{"formula": "Ge2 In2 Te5", "sg": "P2_1/m, monoclinic", "xc": "r2SCAN+rVV10", "magnetic moment per formula unit [μB]": 0.00}
{"formula": "Mo2 S8 V1 W1", "sg": "P-6m2, hexagonal", "xc": "rev-vdW-DF2", "remark": "another spin order may be lower", "M_tot per f.u. [μB]": 0.69}
{"formula": "As1 Se2 Y3", "sg": "Immm, orthorhombic", "xc": "r²SCAN", "total spin moment [μB/formula unit]": 0.00}
{"formula": "Br1 O3 Sr2 Tl1", "sg": "P-6m2, hexagonal", "xc": "r²SCAN", "magnetic moment [μB/formula unit]": 0.00}
{"formula": "Mg2Sc2Ti2O9", "sg": "P-3c1", "xc": "HSE06", "total magnetic moment [μB/formula unit]": 0.00}
{"formula": "Cu1 F6 Mn1", "sg": "I4/mmm, tetragonal", "xc": "r²SCAN", "total magnetic moment per formula unit [μB]": 0.00}
{"formula": "Ti6Ir5Ge", "sg": "C2/m", "xc": "r²SCAN", "total magnetic moment [μB per formula unit]": 0.00}
{"formula": "CrMn", "sg": "Pm-3m", "xc": "r²SCAN", "magnetic moment [μB/formula unit]": 0.71}
{"formula": "Lu1 O4 W1", "sg": "P2/c, monoclinic", "xc": "r2SCAN+U+rVV10", "total moment μ_tot [μB per formula unit]": 0.00}
{"formula": "Co1 La5 Si2", "sg": "Pbam, orthorhombic", "xc": "r²SCAN", "magnetic moment per formula unit [μB]": 0.00}
{"formula": "wurtzite GaSb", "sg": "P6_3mc, hexagonal", "xc": "r2SCAN+rVV10", "total magnetic moment [μB/formula unit]": 0.00}
{"formula": "Fe1 Ga1 Ir1 O6", "sg": "P-31c, trigonal", "xc": "r2SCAN+U", "net magnetic moment [μB per formula unit]": 0.00}